According to PBE, KBiZr2O6 in #12 (-0.75% biaxial strain parallel to (010)) has a hole conductivity effective mass (directional harmonic mean) of 0.743 m_0, a strain energy per atom of 0.990 meV/atom and a mean biaxial stress (tension positive) of -1.107 GPa. According to r2SCAN, GaAlGe2Te2 in #164 has a formation enthalpy of -0.32 eV/atom. According to r2SCAN, NaSrTbCl6 in #143 has a formation enthalpy of -2.58 eV/atom. According to r2SCAN, Ti4TaMn2Si in #140 has a cell volume per atom of 15.8 Å³ per atom.